{"formula": "cubic titanium niobium carbide TiNb3C4", "sg": "Pm-3m", "xc": "MACE-MPA-0 (machine-learned potential)", "unit-cell volume (8 atoms) [Å³]": 88.85}
{"formula": "K3Ce3MgS8", "sg": "R-3m", "xc": "r2SCAN+rVV10", "unit-cell volume (hexagonal axes) [Å³]": 1241, "number of formula units Z": 3}
{"formula": "orthorhombic HfSeTe", "sg": "I2_12_12_1", "xc": "HSE", "unit-cell volume [Å³]": 461.8, "number of formula units Z": 4}
{"formula": "monoclinic magnesium aluminum fluoride Mg16Al12F", "sg": "Cm", "xc": "r²SCAN", "unit-cell volume (58 atoms) [Å³]": 1146}
{"formula": "tetragonal ordered Hf0.5Zr0.5TaO4", "sg": "P-4m2", "xc": "GGA-PBE", "unit-cell volume (12 atoms) [Å³]": 132.5, "volume per atom [Å³]": 11.04}
{"formula": "tetragonal neodymium gallium antimonide NdGaSb2", "sg": "I-42d", "xc": "r2SCANh", "unit-cell volume [Å³]": 853.8, "number of atoms in the cell": 32}
{"formula": "monoclinic PaCs2I4Cl2", "sg": "C2/m", "xc": "r2SCAN+rVV10", "unit-cell volume [Å³]": 751.3, "number of formula units Z": 2}
{"formula": "rhombohedral potassium thallium iodide KTlI2", "sg": "R3m", "xc": "MACE-MPA-0 (machine-learned potential)", "unit-cell volume (hexagonal axes, 12 atoms) [Å³]": 558.3}